Computed values

formula	space group	case	functional	remark	result
zinc-blende SiGe	F-43m	C on Si's site next to a vacancy of Ge, an ordered alloy	DFT-r2SCAN	C_Si–v_Ge(-1) can rearrange into a lower defect; C_Si–v_Ge(-2) can rearrange into a lower defect	(-/2-) thermodynamic transition level above the valence band edge 0.67 eV
BiS₂	C2/m	+1.6% uniaxial strain along [001]	CHGNet 0.3.0+D3(BJ) (machine-learned potential)	doubtful: it relaxed to a cell whose proportions differ from the given one's by over 8%	atomic volume 22 A^3/atom
MnCr₅Si₂	P-4m2	-	DFT-r2SCAN	-	bare plasma frequency ωpl 3.77 eV; vF,rms 3.15 ×10⁵ m/s; bulk resistivity × electron mean free path 11.4 ×10⁻¹⁶ Ω m²; smallest principal plasma frequency 3.57 eV; ħω_p (max) 4.14 eV; ρλ product along the best axis 9.37 ×10⁻¹⁶ Ω m²
AlLiSi	F-43m	at 300 K	DFT-r2SCAN	-	median mean free path of heat-carrying phonons 36 nm; median velocity of the phonons responsible for heat conduction 4.6 km/s; median lifetime of the phonons responsible for heat conduction 6.5 ps
Co₄Ta₄Si₇	I4/mmm	-	DFT-r2SCAN	the magnetic order is undecided	net magnetization 0.0 μ_B/atom
Mo₂WV₆	Fmmm	-	DFT-r2SCAN	-	W-site Vzz 8.54 ×10²¹ V/m²; ηQ(W) 0.93; Mo-site Vzz -2.58 ×10²¹ V/m²; ηQ(Mo) 0.22; magnitude of e²qQ/h at the Mo site 1.37 MHz; highest-frequency Mo NQR line 0.408 MHz
NiTaSi	Pnma	-	r²SCAN, for its lowest face	-	surface energy 2.40 J m⁻²; WF 4.63 eV
TlNaF₂	P4/nmm	-	r²SCAN+rVV10	-	E above hull 62 meV/atom; cohesive energy 3.69 eV per atom; crystallographic density Dx 6.65 g/cm^3; formation energy with SOC -2.330 eV per atom